Simulation summary

CsCuMnCl5 in C2/c | r²SCAN+U+rVV10 | fully spin-polarised energy range at the top of the valence band: 0.69 eV | fully spin-polarised energy range at the bottom of the conduction band: 3.50 eV
ZnRhCa2 in #38 | r2SCAN | L* value: 80 | a*: -2 | colour coordinate b*: 5 | C* (CIELAB color): 6